r2SCAN gives ordered Mg₀.₂Hg₀.₈Se₀.₈Te₀.₂ (I-4m2, No. 119) ((001) plane strained biaxially by +1.2%) (remark: without LO-TO splitting) a highest zone-center phonon frequency of 271 cm⁻¹.
r²SCAN+rVV10 predicts that Br₃Cs (Pnma, No. 62) (remark: without LO-TO splitting) has a highest zone-center phonon frequency of 210 cm⁻¹.
PBEsol predicts that MgCdZn3Se5 (R3m) (on the lattice of MgCdZn3S5) (remark: without LO-TO splitting) has a highest zone-center phonon frequency of 390 cm⁻¹.
r²SCAN+U gives BaFeO₈Se₂ (P-1, No. 2) (remark: without LO-TO splitting) a highest zone-center phonon frequency of 885 cm⁻¹.
r2SCAN predicts that rock-salt NZr (+2.25% shear, axes [001] and [110]) (remark: without LO-TO splitting) has a highest zone-center phonon frequency of 490 cm⁻¹.
rVV10 gives BiSb3Se6 (Cm) (remark: without LO-TO splitting) a highest zone-center phonon frequency of 189 cm⁻¹.
PBEsol gives PdW₈ (I4/mmm, No. 139) (remark: without LO-TO splitting) a highest zone-center phonon frequency of 205 cm⁻¹.
HSE06+D3 predicts that ordered Sr₀.₅Ca₀.₅I₂ (P2/m, No. 10) ((100) plane strained biaxially by -1%) (remark: without LO-TO splitting) has a highest zone-center phonon frequency of 191 cm⁻¹.
r²SCAN+D3(BJ) gives S₃Se₃SnW₂ (Cm, No. 8) ((001) plane strained biaxially by -0.8%) (remark: without LO-TO splitting) a highest zone-center phonon frequency of 383 cm⁻¹.
LDA gives SiSn (P63mc) (-1% biaxial strain in the (0001) plane) (remark: without LO-TO splitting) a highest zone-center phonon frequency of 365 cm⁻¹.
r²SCAN+U gives FeMnO₆Ti₂ (P1, No. 1) (remark: without LO-TO splitting) a highest zone-center phonon frequency of 685 cm⁻¹.
PBEsol gives CHfN₂Ti₂ (I4/mmm, No. 139) (remark: without LO-TO splitting) a highest zone-center phonon frequency of 654 cm⁻¹.